Computed values

orthorhombic Ca6 Ir1 Zn1 in Amm2 was studied in r²SCAN, where its unit-cell volume equals 506.7 Å³ and its number of atoms in the cell equals 16.